When InAs<sub>3</sub>O<sub>6</sub> [P-1] is calculated with DFT (r2SCAN), the net magnetic moment is 0.00 μB per formula unit.